First-principles data

r2SCAN with HSE06 band edges gives a TiC/AlP (001) Schottky contact (remark: this method failed a lab check: a barrier's change between two contacts on one III–V crystal; this method failed a lab check: a barrier's change between two nitrides or other such compounds on Si or Ge) an E_c − E_F at the interface of 0.57 eV and an E_F − E_v at the interface of 1.69 eV. HSE06 gives BiAlO3 (space group R-3c, #167) a computed smallest valence-to-conduction band separation at the same k-point of 3.69 eV, a computed E_g (with SOC) of 3.04 eV and a computed spin-orbit-corrected direct band-gap energy of 3.14 eV. r2SCAN predicts that LiTaO3 (space group Pnma, #62) has a CBM effective mass of 1.06 m0. r2SCAN gives the (110) surface of Ir2ZnGa (space group P4/mmm) (10.6 Å film) an E_vac − E_F of 5.0 eV. r2SCAN+rVV10 gives Sr3SnTe4 (space group P4/mmm, #123) a ∂E_g/∂p of -39.6 meV/GPa, a computed derivative of the band gap with respect to ln V of 1.53 eV, a computed dE_g^dir/d ln V of 1.53 eV and a bulk modulus (K) of 38.5 GPa. r2SCAN gives Ti5Pt2B8 (space group Pmmm, #47) a formation energy of -1.1 eV atom⁻¹. HSE12 gives LiAgC2 (space group P-6m2, #187) a computed electronic band gap of 2.8 eV. LC-ωPBE gives AuSi6F5 (space group Cmcm, #63) (remark: doubtful) a computed E_g^dir of 5.262 eV and a median photon energy of the optical transitions of 7.971 eV.